[r2SCAN meta-GGA] La2Ag3Ga5 in Ibam: mean Bader basin volume (La) = 23.4 Å³, mean Bader basin volume (Ag) = 21.9 Å³, mean Bader basin volume (Ga) = 19.1 Å³
[HSE12s] tetragonal CoPd4Al5 (101) in No. 123, 8.7-Å-thick slab: computed band gap = 0.0 eV
[r2SCAN meta-GGA] orthorhombic Sc3IrB7 in No. 63: elastic constant (C44) = 195 GPa, elastic constant (C55) = 196 GPa, elastic constant (C66) = 183 GPa
[r²SCAN with HSE06 band edges] rhombohedral scandium carbodiimide in No. 167, hydrogen at an interstitial site, growth conditions most conducive to defect formation: formation energy with Fermi level at valence band top (charge +1) = -1.14 eV, formation energy with Fermi level at valence band top (charge -1) = 4.52 eV
[r2SCAN meta-GGA] MgNi6In8 in R-3: states at the Fermi level per eV per atom of its element (Ni 3d) = 0.38, states at the Fermi level per eV per atom of its element (In 5s) = 0.040, states at the Fermi level per eV per atom of its element (In 5p) = 0.24
[r2SCAN meta-GGA] trigonal La2CF2 in No. 164: electron effective mass = 0.74 m_e
[r2SCAN meta-GGA] hexagonal Zr2VMn3 in No. 194: unscreened plasma energy of free electrons = 2.73 eV, least unscreened plasma energy over polarisations = 2.59 eV, lowest plasmon = 9.37 eV, sunlight absorbed by an opaque piece = 43 %, daylight through a 10 nm film = 21 %, width of hyperbolic range = 0.00 eV
[r²SCAN+rVV10] monoclinic GeNTe in No. 8: gap slope with pressure = -258 meV/GPa, computed gap slope with log volume = 2.33 eV, hydrostatic bulk modulus = 9.0 GPa
[r²SCAN+D3(BJ)] monoclinic HgPtCl6 in No. 12, two-dimensional crystal, number of layers: 2: cleavage energy = 0.3 J/m2
[MS-B86bl] L12 ZrPt3 in Pm-3m, +1.5% biaxial strain in the (001) plane, other dimensions held: computed band gap = 0.0 eV
[r²SCAN+SOC] monoclinic Sr2TaN3 in No. 15, conduction-band electrons: highest power factor over relaxation time (300 K) = 13 ×10¹⁰ W/(m K² s), highest power factor over relaxation time (600 K) = 24 ×10¹⁰ W/(m K² s), highest power factor over relaxation time (900 K) = 32 ×10¹⁰ W/(m K² s)
[r2SCAN meta-GGA] LaPdF6 in P-1: electrons per atom (filled shells, La 5d) = 0.8, band centre from the valence band top (filled shells, La 5d) = -4.05 eV, electrons per atom (filled shells, La 4f) = 0.2, band centre from the valence band top (filled shells, La 4f) = -3.21 eV, electrons per atom (filled shells, Pd 4d) = 7.9, band centre from the valence band top (filled shells, Pd 4d) = -2.69 eV
[HSE06 hybrid DFT] amorphous Al25Hf12.5O62.5 (at.%), chlorine replacing oxygen, averaged over sites (remark: this method missed its lab check; a learned potential made the glass; only 2 of 6 sites gave a value): vertical level above valence band (charge 0 to +1) = 3.10 eV, vertical level below conduction band (charge 0 to +1) = 2.84 eV, vertical level above valence band (charge 0 to -1) = 6.05 eV, vertical level below conduction band (charge 0 to -1) = -0.12 eV, vertical level above valence band (charge -1 to 0) = 3.41 eV, vertical level below conduction band (charge -1 to 0) = 2.52 eV
[DFT (PBEsol)] orthorhombic NbWSi in No. 69: bulk modulus = 246 GPa
[r²SCAN+rVV10] monoclinic C16H12 in No. 14: hole mass (at 3° from the normal to the bc plane) = 2.7 m_e, hole mass (along b) = 4.5 m_e, hole mass (at 3° from c) = 20 m_e
[r2SCAN meta-GGA] BaB2C2 in P4/mbm, (201) surface: surface ionization energy = 3.1 eV